{"formula": "SnO2", "sg": "C2/m", "case": "temperature: 300", "xc": "Boltzmann equation in PET-MAD, on a structure that the potential relaxed and DFT didn't", "share of the lattice thermal conductivity that is tunnelling between modes at 300 K by the Boltzmann equation in a learned potential [%]": 1, "share of the heat-carrying phonons' scattering that is by four-phonon collisions at 300 K by the Boltzmann equation in a learned potential [%]": 4, "free path beyond which half of the heat is carried at 300 K by the Boltzmann equation in a learned potential [nm]": 91.0}
{"formula": "ScIn2Ga3O9", "sg": "P6_3cm", "case": "temperature: 300", "xc": "Boltzmann equation in PET-MAD, on a structure that the potential relaxed and DFT didn't", "share of the lattice thermal conductivity that is tunnelling between modes at 300 K by the Boltzmann equation in a learned potential [%]": 5, "share of the heat-carrying phonons' scattering that is by four-phonon collisions at 300 K by the Boltzmann equation in a learned potential [%]": 4, "free path beyond which half of the heat is carried at 300 K by the Boltzmann equation in a learned potential [nm]": 64.4}